DFT (PBE) predicts that tetragonal ZrBeSi2 in P4/nmm has a volume of the unit cell of 117.4 Å³ and a number of atoms in the cell of 8.
r2SCAN meta-GGA gives hexagonal La2BeSi3 in P-6m2 a volume of the unit cell of 125.7 Å³, a number of formula units Z of 1 and a volume per atom of 20.95 Å³.